Computed values

## Ru2CaO5 (space group P21/c)
r2SCAN meta-GGA results
theoretical density: 6.19 g/cm^3
energy above the convex hull of competing phases: 55 meV/atom
E_coh per atom: 5.30 eV/atom
N(EF): 0.27 per eV per atom

## Fe85P15 glass (at.%)
r2SCAN meta-GGA results
remark: a learned potential made the glass
mass per unit volume: 7.23 g/cm^3